DFT results

compound, space group, case, method, remark, result
F5LiSe, Cc, "substitutional oxygen on the fluorine site (O(F)), Wyckoff position 4a (0.33, 0.48, 0.3)", DD-RSH-CAM, further charges may be stable, ε(+1/-1) − Ev 4.35 eV; Ec − ε(+1/-1) 6.39 eV
Cr4Sn, I4/m, -, PET-OMat-S (machine-learned potential), -, incompressibility 201 GPa
RbMgZnF6, Imma, -, r2SCAN meta-GGA, -, magnitude of CQ(Mg) 6.35 MHz; highest Mg NQR frequency 1.78 MHz; principal EFG component Vzz at the Zn site -2.20 ×10²¹ V/m²; EFG asymmetry parameter η at the Zn site 0.52; magnitude of CQ(Zn) 6.49 MHz; highest Zn NQR frequency 1.86 MHz
CuSbSr, P6_3/mmc, -, r2SCAN+rVV10, -, √⟨u²⟩ per Cartesian component for Sr at 0 K 0.044 angstrom; √⟨u²⟩ per Cartesian component for Cu at 0 K 0.049 angstrom; √⟨u²⟩ per Cartesian component for Sb at 0 K 0.038 angstrom